compound  symmetry  method  ρ_0λ within the basal plane [10⁻¹⁶ Ω m²]  ρ × λ parallel to the c axis [10⁻¹⁶ Ω m²]
YNiP2  No. 119  r²SCAN  17.20  13.90
BaCuZnAl  R3m  r²SCAN  14.88  21.84